{"formula": "TaTe₄(100) on BPO₄(100)", "xc": "r2SCAN+rVV10", "remark": "this method failed a lab check: work of separation", "ideal work of separation (W_sep) [J m-2]": 0.10}
{"formula": "Ge₄As₂Te₇(0001) on NdPO₄(001)", "xc": "r2SCAN+rVV10", "ideal work of separation (W_sep) [J m-2]": 0.32, "shortest interatomic distance across the interface [Å]": 3.04}
{"formula": "ScPtSb(110) on HfSiO₄(101)", "xc": "r2SCAN+rVV10", "ideal work of separation (W_sep) [J m-2]": 1.35, "shortest interatomic distance across the interface [Å]": 2.11, "interface dipole Δ [eV]": 1.58}
{"formula": "Ru(0001) bonded to W-terminated tungsten carbide-structured WC(0001)", "xc": "r2SCAN+rVV10", "separation work [J m-2]": 5.85, "work of adhesion (capped at twice the metal surface energy) [J m-2]": 5.85, "contact angle (CA) [deg]": 36.4, "interfacial spacing d [Å]": 2.26}
{"formula": "Pt₂Si(112) on AlAs(110)", "xc": "r2SCAN+rVV10", "remark": "this method failed a lab check: work of separation", "ideal work of separation (W_sep) [J m-2]": 1.89}
{"formula": "F-43m ZnTe(100) on F-43m CdSe(100), fit 3", "xc": "r2SCAN+rVV10", "ideal work of adhesion [J m-2]": 1.69, "shortest interatomic distance across the interface [Å]": 2.48, "interface dipole Δ [eV]": -0.14}
{"formula": "C2/m Sr2Ru3O10(110) on Fm-3m TaN(100)", "xc": "r2SCAN+rVV10", "ideal work of separation (W_sep) [J m-2]": 4.70, "shortest interatomic distance across the interface [Å]": 1.77, "contact potential difference (CPD) [eV]": 2.36}
{"formula": "Pca21 PtGeSe(010) on F-43m CdS(100)", "xc": "r2SCAN+rVV10", "ideal work of separation (W_sep) [J m-2]": 0.60, "shortest interatomic distance across the interface [Å]": 2.95, "interface dipole Δ [eV]": 0.23}
{"formula": "MgGeP₂(100) on cubic ZnS(110)", "xc": "r2SCAN+rVV10", "ideal work of separation (W_sep) [J m-2]": 0.63, "shortest interatomic distance across the interface [Å]": 2.12, "interface dipole Δ [eV]": -0.16}
{"formula": "CsAuCl₃(100) on Sb₂S₃(100)", "xc": "r2SCAN+rVV10", "ideal work of separation (W_sep) [J m-2]": 0.30, "shortest interatomic distance across the interface [Å]": 3.29, "interface dipole Δ [eV]": 0.09}
{"formula": "Rb₃AuO(110) on KNdTe₂(101̄4)", "xc": "r2SCAN+rVV10", "ideal work of separation (W_sep) [J m-2]": 0.53, "shortest interatomic distance across the interface [Å]": 2.05, "interface dipole Δ [eV]": -2.20}
{"formula": "Fm-3m CaF2(111) on P63mc GaN(0001)B, fit 2", "xc": "r2SCAN+rVV10", "ideal work of separation (W_sep) [J m-2]": 1.00, "shortest interatomic distance across the interface [Å]": 2.15, "interface dipole Δ [eV]": -1.72}
{"formula": "Ba₂NF(011̄2) on TiO₂(101) (I4₁/amd), lattice match 2", "xc": "r2SCAN+rVV10", "ideal work of separation (W_sep) [J m-2]": 0.743, "shortest interatomic distance across the interface [Å]": 2.76}
{"formula": "SrO₂(001) on Sc₂S₃(001)", "xc": "r2SCAN+rVV10", "ideal work of separation (W_sep) [J m-2]": 0.75, "shortest interatomic distance across the interface [Å]": 2.07, "interface dipole Δ [eV]": -1.60}
{"formula": "monoclinic MoO₂(010) on B₆O(0001)", "xc": "r2SCAN+rVV10", "remark": "this method failed a lab check: work of separation", "ideal work of separation (W_sep) [J m-2]": 4.19}
{"formula": "Ta(110) bonded to ZrO₂(100) (polar orthorhombic hafnia type)", "xc": "r2SCAN+rVV10", "remark": "this method failed a lab check: a work of adhesion's change between two substrates", "separation work [J m-2]": 2.67, "work of adhesion (capped at twice the metal surface energy) [J m-2]": 2.67, "contact angle (CA) [deg]": 94}
{"formula": "R-3c GaBO3(10-14) on C2/c SrGeO3(10-1)", "xc": "r2SCAN+rVV10", "ideal work of separation (W_sep) [J m-2]": 0.81, "shortest interatomic distance across the interface [Å]": 1.88, "interface dipole Δ [eV]": 0.42}
{"formula": "Sr(111) bonded to FeB-structured TiB(101)", "xc": "r2SCAN+rVV10", "separation work [J m-2]": 1.90, "work of adhesion (capped at twice the metal surface energy) [J m-2]": 0.86, "contact angle (CA) [deg]": 0, "interfacial spacing d [Å]": 2.11}
{"formula": "Dy₂O₃(110) on RbErO₂(101̄4)", "xc": "r2SCAN+rVV10", "ideal work of separation (W_sep) [J m-2]": 1.41, "shortest interatomic distance across the interface [Å]": 2.25, "interface dipole Δ [eV]": 0.871}
{"formula": "TaSb₂(201̄) on CaGa₂As₂(101̄4)", "xc": "r2SCAN+rVV10", "remark": "this method failed a lab check: work of separation", "ideal work of separation (W_sep) [J m-2]": 0.754}
{"formula": "PaIr₃(110) on SrCuAs(101̄2)", "xc": "r2SCAN+rVV10", "remark": "this method failed a lab check: work of separation", "ideal work of separation (W_sep) [J m-2]": 2.90}
{"formula": "Si₃Ge(112) [diamond structure (110)] on BiFeO₃(112̄0)", "xc": "r2SCAN+rVV10", "ideal work of separation (W_sep) [J m-2]": 2.43, "shortest interatomic distance across the interface [Å]": 1.66, "interface dipole Δ [eV]": 0.42}
{"formula": "Ba₂ZnO₃(010) on Ba₃MgNb₂O₉(101̄2)", "xc": "r2SCAN+rVV10", "ideal work of separation (W_sep) [J m-2]": 0.598, "shortest interatomic distance across the interface [Å]": 2.62, "interface dipole Δ [eV]": -1.29}
{"formula": "YGe(001) on La₂Si₂O₇(001)", "xc": "r2SCAN+rVV10", "remark": "this method failed a lab check: work of separation", "ideal work of separation (W_sep) [J m-2]": 1.11}